According to DFT-r2SCAN, hexagonal Gd$_{5}$Pb$_{3}$ (P6$_{3}$/mcm, No. 193) has an electrons per atom (filled shells, Pb 6p) of 3.1 and a band centre from the Fermi level (filled shells, Pb 6p) of -1.73 eV.